First-principles data

Q: What does r²SCAN+rVV10 give for RbAlUS4 (No. 2)?
A: The net magnetic moment μ is 0.29 μB per atom.

Task: estimate the r2SCAN meta-GGA result for erbium pentaphosphate (ErP5O14) (No. 15).
Answer: occupation n_5d per Er atom 1.1, normalized first moment of the occupied Er 5d projected density of states about the VBM -3.75 eV, occupation n_3p per P atom 1.1, normalized first moment of the occupied P 3p projected density of states about the VBM -5.93 eV, occupation n_2p per O atom 4.9 and normalized first moment of the occupied O 2p projected density of states about the VBM -3.07 eV

Q: What does r²SCAN + SOC give for Sr3Al2Sn2 (No. 71) (remark: The undoped crystal's own electrons and holes change the coefficient by 10 μV/K or more up to 10²¹ per cm³ at 300 K, up to 10²¹ at 600 K and up to 10²¹ at 900 K, and the second set's often at heavier doping and lower temperature too. Those values, of which some even have their sign reversed, hang on the overlap, and on giving electrons and holes the same relaxation time. r2SCAN can close a real gap. HSE06 gives these bands no gap)?
A: The Seebeck tensor component S_cc at room temperature without doping is -10 μV K⁻¹, the Seebeck tensor component S_cc at 600 K without doping is -25 μV K⁻¹ and the Seebeck tensor component S_cc at 900 K without doping is -45 μV K⁻¹.

Q: What does r2SCAN meta-GGA give for MoCr4Pt (No. 216)?
A: The modulus of the Cr atomic spin moment with SO coupling is 0.79 μB.

Task: estimate the r2SCAN meta-GGA result for SiSn (No. 44) (ε_[001] = -3%, uniaxial).
Answer: elastic strain energy 6.063 meV atom⁻¹ and uniaxial stress σ (positive in tension) -2.235 GPa

Q: What does r2SCAN meta-GGA give for NaGe3P3 (No. 26) (remark: signs depend on the cell's orientation)?
A: The electronic part of the linear electro-optic coefficient r33 is 1.49 pm/V, the electronic part of the linear electro-optic coefficient r13 is 0.25 pm/V, the electronic part of the linear electro-optic coefficient r42 is -0.66 pm/V, the electronic part of the linear electro-optic coefficient r51 is 0.29 pm/V and the electronic part of the linear electro-optic coefficient r23 is -0.85 pm/V.

Task: estimate the r2SCAN meta-GGA result for Lu2Cu2O2SeS (No. 99).
Answer: average volume per atom 15.2 A^3/atom

Task: estimate the r²SCAN shifted to the HSE06 gap result for RbBiO2 (No. 15).
Answer: refractive index at 589 nm for light polarized along b 1.96, refractive index (589 nm, nearly ⊥ bc plane) 2.01 and 589 nm refractive index for polarization 4° off the c-axis 2.15